Computed values

hexagonal ThRhSn [P-62m]
functional: r2SCAN
electron-phonon interaction constant λel-ph: 0.20
Σλ_ν/λ for the three lowest phonon branches (ν = 1–3): 32 %
superconducting Tc: 0.00 K
Tc^aniso: 0.00 K
renormalized Sommerfeld coefficient γ0(1 + λep): 1.9 mJ/(K² mol of formula units)
DOS at EF summed over both spin channels: 0.23 per eV per atom

monoclinic Nb7As4 [C2/m]
functional: PBEsol
electron-phonon interaction constant λel-ph: 0.58
Σλ_ν/λ for the three lowest phonon branches (ν = 1–3): 11 %
superconducting Tc: 2.6 K
Tc^aniso: 2.7 K
Tc^McMillan: 2.8 K
Tc (Allen-Dynes): 2.9 K

cubic Li2AgPb [F-43m]
functional: r2SCAN
electron-phonon interaction constant λel-ph: 0.47
Σλ_ν/λ for the three lowest phonon branches (ν = 1–3): 57 %
superconducting Tc: 0.40 K
Tc^aniso: 0.41 K
Tc^McMillan: 0.53 K
Tc (Allen-Dynes): 0.54 K

BaPt5 [P6/mmm]
functional: PBEsol+SOC
electron-phonon interaction constant λel-ph: 0.27
Σλ_ν/λ for the three lowest phonon branches (ν = 1–3): 32 %
superconducting Tc: 0.00 K
Tc^aniso: 0.00 K
renormalized Sommerfeld coefficient γ0(1 + λep): 8.4 mJ/(K² mol of formula units)
DOS at EF summed over both spin channels: 0.47 per eV per atom

hexagonal Mg2Ni [P6_222]
functional: r2SCAN
electron-phonon interaction constant λel-ph: 0.27
Σλ_ν/λ for the three lowest phonon branches (ν = 1–3): 16 %
superconducting Tc: 0.00 K
Tc^aniso: 0.00 K
renormalized Sommerfeld coefficient γ0(1 + λep): 4.2 mJ/(K² mol of formula units)
DOS at EF summed over both spin channels: 0.47 per eV per atom

tetragonal Ir2ZnB2 [I4/mmm]
functional: PBEsol+SOC
electron-phonon interaction constant λel-ph: 0.09
Σλ_ν/λ for the three lowest phonon branches (ν = 1–3): 46 %
superconducting Tc: 0.00 K
Tc^aniso: 0.00 K
renormalized Sommerfeld coefficient γ0(1 + λep): 1.4 mJ/(K² mol of formula units)
DOS at EF summed over both spin channels: 0.11 per eV per atom

cubic CaPb3 [Pm-3m]
functional: PBEsol+SOC
electron-phonon interaction constant λel-ph: 0.42
Σλ_ν/λ for the three lowest phonon branches (ν = 1–3): 29 %
superconducting Tc: 0.17 K
Tc^aniso: 0.15 K
Tc^McMillan: 0.19 K
Tc (Allen-Dynes): 0.20 K
measured: superconducting temperature = 0.84 K (L1_2)

Ta2N [P-31m]
functional: r2SCAN
electron-phonon interaction constant λel-ph: 0.40
Σλ_ν/λ for the three lowest phonon branches (ν = 1–3): 39 %
superconducting Tc: 0.34 K
Tc^aniso: 0.41 K
Tc^McMillan: 0.37 K
Tc (Allen-Dynes): 0.38 K